Q: What does r2SCAN with HSE06's shift give for Si–N–H glass (51 at.% Si, 18 at.% N and 31 at.% H, ρ = 1.898 g/cm³) (remark: a learned potential made the glass; this method failed a lab check: refractive index)?
A: The refractive index at 633 nm is 2.830.

Task: estimate the r2SCAN with HSE06's shift result for amorphous Zn53Sn26Ga21 oxide (remark: a learned potential made the glass).
Answer: refractive index at 633 nm 2.032

Q: What does r2SCAN with HSE06's shift give for Zn0.39Sn0.37In0.24O1.49 glass (remark: a learned potential made the glass)?
A: The refractive index at 633 nm is 2.110.

Task: estimate the r2SCAN with HSE06's shift result for Zn0.53In0.47O1.23 glass (remark: a learned potential made the glass).
Answer: refractive index at 633 nm 2.167

Q: What does r2SCAN with HSE06's shift give for amorphous In38Ga33Zn29 oxide (remark: a learned potential made the glass)?
A: The refractive index at 633 nm is 2.042.